crystal  symmetry  theory  remark  result
BaHo2PdO5  P4/mbm  GW (G0W0 from r²SCAN)  4f levels left out  theoretical lowest direct bandgap 4.20 eV; Z factor at the valence band edge 0.76; renormalisation factor Z at the conduction-band minimum 0.77
Ag₂MgGeTe₄  I-4  hybrid DFT (HSE06)  -  theoretical lowest direct bandgap 1.12 eV